DFT results

| crystal | symmetry | system | theory | remark | result |
|---|---|---|---|---|---|
| SrCa2WN4 | Pbca | - | r2SCAN | - | E_hull 0.0 meV atom⁻¹; cohesive energy 5.39 eV per atom; volumetric mass density 5.08 g/cc; formation energy with SOC -1.248 eV per atom |
| GeLa₄Se₂Si | No. 74 | - | HSE06 | - | calculated band-gap energy 0.00 eV |
| Pd4GaAs | Pnma | - | HSE06 | - | calculated band-gap energy 0.00 eV |
| BaBi₂CaCd | No. 36 | - | r²SCAN+rVV10 | - | E_hull 0.0 meV atom⁻¹; cohesive energy 3.10 eV per atom; volumetric mass density 6.84 g/cc; formation energy with SOC -0.909 eV per atom |
| IrLiO₆Tl₂ | No. 12 | - | HSE06 | - | calculated band gap in one spin channel 0.97 eV |
| amorphous SiO₂/largely crystalline HfO₂ with a mixed oxide layer of 75% Th and 25% Ge | - | - | r²SCAN with HSE06's opening | a learned potential made the glass | calculated slab energy gap (Ec − Ev) 5.038 eV |
| γ′-trinickel aluminide(111) surface | - | - | r2SCAN | - | Ead of H using r²SCAN -0.87 eV; Ead of S using r²SCAN -2.13 eV; hydrogen adsorption energy minus sulfur adsorption energy with the r2SCAN meta-GGA functional 1.25 eV |
| IrMgO₆Pt | No. 163 | - | r²SCAN with spin–orbit coupling | - | m_orb(Pt) for M ∥ [120] 0.050 μB |
| C₃Sc₂W | No. 12 | - | r2SCAN | - | formation enthalpy -0.55 eV per atom |
| Cl₆Cs₂RbY | No. 59 | - | HSE06 | - | calculated minimum direct energy gap 6.35 eV; calculated SOC-corrected band gap 6.34 eV |
| Cl₃La₃O₆W | No. 176 | at 600 K | r2SCAN | - | median phonon mean free path for heat conduction 11 nm; median speed of heat-carrying phonons 2.6 km s⁻¹; median phonon lifetime (heat-carrying modes) 4.5 ps |
| AlLa₅Sn₂ | No. 140 | - | r2SCAN | - | ρ × λ (worst axis) 50.4 ×10⁻¹⁶ Ω m²; degree of transport spin polarisation 26 % |
| LaNaNi | No. 63 | - | r2SCAN | - | incompressibility 19 GPa |
| Na2Cu(SeO4)2 | P-1 | - | r2SCAN | - | local magnetic moment on Cu 0.69 μB |
| Ca₃N₂ (calcium nitride) | No. 194 | - | r2SCAN | - | cell volume per atom 19.0 Å³/atom |
| NbO₄Ti | No. 119 | - | PBEsol | doubtful: it relaxed to a cell whose proportions differ from the given one's by over 8% | electronic density of states near the Fermi level (within about 0.4 eV) 0.645 states/eV per atom; spin polarization near EF 32.07 %; maximum site-projected spin moment 0.325 μB |